IrSbTe (space group P21/c, #14) by DFT (r2SCAN) => formation energy -0.48 eV per atom
Sc2GaSb (space group Cmcm) by MACE-MPA-0 (machine-learned potential) => formation energy -0.74 eV per atom
Mn0.5Co0.5Sn2 (space group I4/mcm, #140), random substitutional alloy by DFT (r2SCAN) => formation energy 0.07 eV per atom
Li6Si2O7 (space group P-421m) by DFT (r2SCAN) => formation energy -2.61 eV per atom
MgRh4In3 (space group Cmmm) by DFT (r2SCAN) => formation energy -0.57 eV per atom
Cl6InNaRb2 (space group P21/c, #14) by r2SCAN+rVV10 => formation energy -2.00 eV per atom
BaMg4Sn8 (space group I4/mmm) by DFT (r2SCAN) => formation energy -0.12 eV per atom
natroxalate (C2Na2O4) by r2SCAN+rVV10 => formation energy -1.68 eV per atom; vs experiment: formation enthalpy -1318 kJ/mol (298 K)
Al9BCaO18Zr (space group P63/m, #176) by DFT (r2SCAN) => formation energy -3.33 eV per atom
Sc2Rh3Zn (space group P-3m1) by DFT (r2SCAN) => formation energy -0.94 eV per atom
ordered Ba0.8Sr0.2O (space group I4/m, #87) by MACE-MPA-0 (machine-learned potential) => formation energy -2.63 eV per atom
AlInMgS4 (space group I-4, #82) by DFT (r2SCAN) => formation energy -1.19 eV per atom
F3IPdTl2 (space group Amm2, #38) by SevenNet-l3i5 (machine-learned potential) => formation energy -1.33 eV per atom
B2 W0.5Mo0.5 by AM05 => formation energy -0.01 eV per atom
AgCu3Rh2 (space group P4/mmm, #123) by PET-OMat-S (machine-learned potential) => formation energy 0.11 eV per atom
Cu2GaAlSe4 (space group I-4) by r2SCAN+rVV10 => formation energy -0.65 eV per atom